DFT results

## CsTmS2 in R-3m, Ba on Cs's site, in the growth that favours it most
r2SCAN+rVV10 with HSE06 band edges results
formation energy at the VBM for charge state +1: -1.97 eV
formation energy at the VBM for charge state 0: 0.99 eV